DFT results

We ran r2SCAN on TiVCr (#74) and found that its unscreened plasma energy of the conduction electrons is 3.94 eV, its minimum Drude plasma frequency over polarization directions is 3.58 eV, its first (lowest) plasmon energy is 10.67 eV, its negative of the ratio of the real to the imaginary part of the permittivity at 633 nm is 0.07, its solar absorptance of an opaque sample is 37 % and its T_vis of a 10 nm film is 13 %.
We ran r2SCAN on CaPd4Si2 (#136) and found that its unscreened plasma energy of the conduction electrons is 4.56 eV, its minimum Drude plasma frequency over polarization directions is 4.15 eV, its first (lowest) plasmon energy is 14.41 eV, its negative of the ratio of the real to the imaginary part of the permittivity at 633 nm is 0.60, its solar absorptance of an opaque sample is 36 % and its T_vis of a 10 nm film is 31 %.
We ran r2SCAN on Ta5N6 (#193) and found that its unscreened plasma energy of the conduction electrons is 3.06 eV, its minimum Drude plasma frequency over polarization directions is 2.79 eV, its first (lowest) plasmon energy is 16.97 eV, its solar absorptance of an opaque sample is 53 %, its T_vis of a 10 nm film is 27 % and its spectral extent of optical hyperbolicity is 0.00 eV.
When BaNi3Zn2 (#191) is calculated with r2SCAN, the unscreened plasma energy of the conduction electrons is 4.44 eV, the minimum Drude plasma frequency over polarization directions is 3.10 eV, the first (lowest) plasmon energy is 10.25 eV, the negative of the ratio of the real to the imaginary part of the permittivity at 633 nm is 0.37, the solar absorptance of an opaque sample is 41 % and the T_vis of a 10 nm film is 34 %.
We ran r2SCAN on YCrB4-type YbAlB4 and found that its unscreened plasma energy of the conduction electrons is 3.12 eV, its minimum Drude plasma frequency over polarization directions is 2.16 eV, its first (lowest) plasmon energy is 19.23 eV, its solar absorptance of an opaque sample is 48 %, its T_vis of a 10 nm film is 41 % and its spectral extent of optical hyperbolicity is 0.00 eV.
We ran r2SCAN on LiAuAl (#194) and found that its unscreened plasma energy of the conduction electrons is 7.37 eV, its minimum Drude plasma frequency over polarization directions is 7.22 eV, its first (lowest) plasmon energy is 10.87 eV, its negative of the ratio of the real to the imaginary part of the permittivity at 633 nm is 1.5, its solar absorptance of an opaque sample is 22 % and its T_vis of a 10 nm film is 28 %.
When PdPtAu (#156) is calculated with r2SCAN, the unscreened plasma energy of the conduction electrons is 6.47 eV, the minimum Drude plasma frequency over polarization directions is 5.98 eV, the negative of the ratio of the real to the imaginary part of the permittivity at 633 nm is 0.77, the solar absorptance of an opaque sample is 27 %, the T_vis of a 10 nm film is 24 % and the spectral extent of optical hyperbolicity is 0.00 eV.
When Ta2BS (P63/mmc) is calculated with r2SCAN, the unscreened plasma energy of the conduction electrons is 5.24 eV, the minimum Drude plasma frequency over polarization directions is 4.29 eV, the first (lowest) plasmon energy is 22.40 eV, the negative of the ratio of the real to the imaginary part of the permittivity at 633 nm is 0.20, the solar absorptance of an opaque sample is 43 % and the T_vis of a 10 nm film is 36 %.
We ran r2SCAN on Pd6Zn2Bi (#12) and found that its unscreened plasma energy of the conduction electrons is 4.26 eV, its minimum Drude plasma frequency over polarization directions is 3.64 eV, its negative of the ratio of the real to the imaginary part of the permittivity at 633 nm is 0.52, its solar absorptance of an opaque sample is 35 %, its T_vis of a 10 nm film is 25 % and its spectral extent of optical hyperbolicity is 0.00 eV.
We ran r2SCAN on Cu2TeS (P-4m2) and found that its unscreened plasma energy of the conduction electrons is 4.75 eV, its minimum Drude plasma frequency over polarization directions is 3.51 eV, its first (lowest) plasmon energy is 2.57 eV, its spectral width of the transmission window above the plasmon is 0.00 eV, its negative of the ratio of the real to the imaginary part of the permittivity at 633 nm is 3.3 and its solar absorptance of an opaque sample is 31 %.
When Sc5HfAl6 (#71) is calculated with r2SCAN, the unscreened plasma energy of the conduction electrons is 3.08 eV, the minimum Drude plasma frequency over polarization directions is 2.87 eV, the first (lowest) plasmon energy is 14.97 eV, the negative of the ratio of the real to the imaginary part of the permittivity at 633 nm is 0.01, the solar absorptance of an opaque sample is 43 % and the T_vis of a 10 nm film is 17 %.
When ordered Zr0.5Ti0.5B2 (#71) is calculated with r2SCAN, the unscreened plasma energy of the conduction electrons is 4.05 eV, the minimum Drude plasma frequency over polarization directions is 3.93 eV, the first (lowest) plasmon energy is 21.64 eV, the solar absorptance of an opaque sample is 44 %, the T_vis of a 10 nm film is 22 % and the spectral extent of optical hyperbolicity is 0.00 eV.
When SrCu (#194) is calculated with r²SCAN+rVV10, the unscreened plasma energy of the conduction electrons is 3.96 eV, the first (lowest) plasmon energy is 5.70 eV, the negative of the ratio of the real to the imaginary part of the permittivity at 633 nm is 1.4, the solar absorptance of an opaque sample is 34 %, the T_vis of a 10 nm film is 56 % and the spectral extent of optical hyperbolicity is 0.00 eV.
When Pr2AuP3 (#62) is calculated with r2SCAN, the unscreened plasma energy of the conduction electrons is 1.38 eV, the minimum Drude plasma frequency over polarization directions is 0.96 eV, the first (lowest) plasmon energy is 15.64 eV, the solar absorptance of an opaque sample is 55 %, the T_vis of a 10 nm film is 26 % and the spectral extent of optical hyperbolicity is 0.00 eV.
When Sr3LaTe4 (#65) is calculated with r²SCAN+rVV10, the unscreened plasma energy of the conduction electrons is 2.79 eV, the minimum Drude plasma frequency over polarization directions is 2.65 eV, the first (lowest) plasmon energy is 1.08 eV, the interband transition threshold is 0.75 eV, the spectral width of the transmission window above the plasmon is 0.00 eV and the solar absorptance of an opaque sample is 77 %.
When Ti5NbIn4 (#123) is calculated with r2SCAN, the unscreened plasma energy of the conduction electrons is 2.62 eV, the minimum Drude plasma frequency over polarization directions is 0.87 eV, the first (lowest) plasmon energy is 14.28 eV, the solar absorptance of an opaque sample is 45 %, the T_vis of a 10 nm film is 23 % and the spectral extent of optical hyperbolicity is 0.00 eV.
We ran r2SCAN on Ni9Cu2Zn (P4/mmm) and found that its unscreened plasma energy of the conduction electrons is 5.74 eV, its minimum Drude plasma frequency over polarization directions is 5.66 eV, its first (lowest) plasmon energy is 10.91 eV, its negative of the ratio of the real to the imaginary part of the permittivity at 633 nm is 0.67, its solar absorptance of an opaque sample is 29 % and its T_vis of a 10 nm film is 27 %.
When fcc Pr is calculated with r2SCAN, the unscreened plasma energy of the conduction electrons is 4.99 eV, the first (lowest) plasmon energy is 6.64 eV, the negative of the ratio of the real to the imaginary part of the permittivity at 633 nm is 0.59, the solar absorptance of an opaque sample is 32 %, the T_vis of a 10 nm film is 25 % and the interband ε_2 averaged over 800–2500 nm is 45.
When CaLa3Y3Se8 (#166) is calculated with r²SCAN+rVV10, the unscreened plasma energy of the conduction electrons is 3.96 eV, the minimum Drude plasma frequency over polarization directions is 3.87 eV, the first (lowest) plasmon energy is 1.72 eV, the spectral width of the transmission window above the plasmon is 0.00 eV, the solar absorptance of an opaque sample is 61 % and the T_vis of a 10 nm film is 82 %.
When ScPdCuGa (#216) is calculated with r2SCAN, the unscreened plasma energy of the conduction electrons is 5.03 eV, the first (lowest) plasmon energy is 13.72 eV, the negative of the ratio of the real to the imaginary part of the permittivity at 633 nm is 0.83, the solar absorptance of an opaque sample is 41 %, the T_vis of a 10 nm film is 48 % and the interband ε_2 averaged over 800–2500 nm is 32.
When Mg4Pd3In8 (#115) is calculated with r2SCAN, the unscreened plasma energy of the conduction electrons is 6.13 eV, the minimum Drude plasma frequency over polarization directions is 5.46 eV, the first (lowest) plasmon energy is 11.08 eV, the negative of the ratio of the real to the imaginary part of the permittivity at 633 nm is 2.0, the solar absorptance of an opaque sample is 15 % and the T_vis of a 10 nm film is 22 %.
When Ca5InAl5 (#187) is calculated with r2SCAN, the unscreened plasma energy of the conduction electrons is 2.98 eV, the first (lowest) plasmon energy is 11.90 eV, the negative of the ratio of the real to the imaginary part of the permittivity at 633 nm is 0.21, the solar absorptance of an opaque sample is 41 %, the T_vis of a 10 nm film is 27 % and the spectral extent of optical hyperbolicity is 0.00 eV.
When CaPt4Ga2Al (R-3m) is calculated with r2SCAN, the unscreened plasma energy of the conduction electrons is 5.76 eV, the minimum Drude plasma frequency over polarization directions is 4.45 eV, the first (lowest) plasmon energy is 12.97 eV, the negative of the ratio of the real to the imaginary part of the permittivity at 633 nm is 0.47, the solar absorptance of an opaque sample is 34 % and the T_vis of a 10 nm film is 29 %.
We ran r²SCAN+rVV10 on LiBa2Ag3Sb4 (#115) and found that its unscreened plasma energy of the conduction electrons is 4.18 eV, its minimum Drude plasma frequency over polarization directions is 1.50 eV, its first (lowest) plasmon energy is 11.41 eV, its solar absorptance of an opaque sample is 52 %, its T_vis of a 10 nm film is 41 % and its spectral extent of optical hyperbolicity is 0.81 eV.